Calculated properties

r²SCAN predicts that Zr₄RhZn₃ (P4/mmm) has an energy above hull of 24 meV/atom, a cohesive energy of 4.51 eV/atom, a states at Fermi level of 0.47 per eV per atom, an unenhanced Sommerfeld coefficient of 8.88 mJ/(mol K²) and a density of 7.59 g/cm³.
PBEsol+DMFT gives Rh₂CoSi (I4/mmm) an electronic heat capacity coefficient γ of 29.656 mJ/(mol K²).